We ran PBEsol+DMFT on Cr3N2 in R-3m (-1.6% uniaxial strain along [1-100]) and found that its calculated band gap is 0.00 eV.

When TiTaNiPd in P4mm is calculated with r²SCAN, the interband ε2 (0.5 eV) is 29, the interband ε2 (0.75 eV) is 45, the interband ε2 (1 eV) is 43, the interband ε2 (1.25 eV) is 31, the interband ε2 (1.5 eV) is 26 and the interband ε2 (2 eV) is 29.

We ran r²SCAN on lithium triniobate in Cmcm and found that its static permittivity is 15.9. When LiNb3O8 (P21/c) is measured, the static permittivity is 34.

We ran HSE06+SOC on holes in SrSnS$_2$ in P2$_1$/c and found that its Seebeck coefficient at 600 K (doping 1e+18 per cm³) is 499 μV/K, its Seebeck coefficient at 600 K (doping 1e+19 per cm³) is 304 μV/K, its Seebeck coefficient at 600 K (doping 1e+20 per cm³) is 137 μV/K and its Seebeck coefficient at 600 K (doping 1e+21 per cm³) is 64 μV/K.